DFT results

PBEsol run on HfSn3O8 (space group P-4m2), -0.5% uniaxial strain along [001] finished: lowest optical phonon at the zone centre (negative if imaginary) = 43.70 cm⁻¹, mean electronic relative permittivity = 4.194, long-wavelength refractive index (mean over directions) = 2.048, birefringence (extraordinary less ordinary index) = 0.021
r²SCAN+rVV10 run on amorphous B52H20C14Si14 at 2.063 g/cm³ (remark: a learned potential made the glass) finished: Young's modulus = 159.267 GPa, mean coordination = 4.971, mean bond length = 1.824 Å, formation energy = 0.190 eV/atom, pressure = -0.232 GPa
r2SCAN run on monoclinic La₄O₈S₄Ti₃ (space group C2) finished: elastic constant (C46) = 3.2 GPa
r2SCAN run on Ag2Ga2TeSe3 (space group C2) finished: density = 5.69 g/cm³, energy above competing phases = 9 meV/atom, cohesive energy = 3.14 eV/atom
r2SCAN run on tetragonal CuPdSi₂Sr (space group I4̄m2) finished: mean Bader charge (Sr) = 1.37 e, mean Bader charge (Pd) = -0.84 e, mean Bader charge (Cu) = -0.18 e, mean Bader charge (Si) = -0.17 e
r2SCAN run on monoclinic AlLaZn (space group C2/m) finished: mean energy of a set of vacancies = 1.55 eV
r²SCAN+rVV10 run on monoclinic Br₈Pb₂PuTl (space group P2/m) finished: volume = 36.7 Å³ per atom
r2SCAN run on tetragonal BeH₅K₃ (space group I4/mcm) finished: field gradient Vzz (Be) = -0.051 ×10²¹ V/m², field gradient's asymmetry (Be) = 0.00, quadrupole coupling size (Be) = 0.066 MHz, highest NQR line (Be) = 0.033 MHz